DFT results

PBE+D3(BJ) predicts that trigonal ZrSnSe4 (#164) (using the VSnSe4 cell parameters) has an average nearest-neighbour interatomic distance of 2.664 Å and a mean Zr-site bond distance (CN = 6) of 2.660 Å.
GGA-PBEsol predicts that tetragonal PdF2 (#136) (using the ZnF2 cell parameters) has an average nearest-neighbour interatomic distance of 1.974 Å and a mean Pd-site bond distance (CN = 6) of 2.040 Å.